{"formula": "CdAl2O4", "sg": "Imma, no. 74", "case": "+4.5% biaxial strain in the (001) plane", "xc": "DFT-r2SCAN", "conduction-band effective mass [m_e]": 0.30}
{"formula": "Zr3AuO", "sg": "Cmcm", "xc": "DFT-r2SCAN", "unscreened free-carrier plasma energy ħω_p [eV]": 3.06, "lowest bare plasma energy over all polarisations [eV]": 2.38, "lowest plasmon energy [eV]": 14.14, "solar absorptance αs (opaque) [%]": 44, "luminous transmittance of a 10 nm thick film [%]": 21, "energy width ΔE of the hyperbolic window [eV]": 0.00}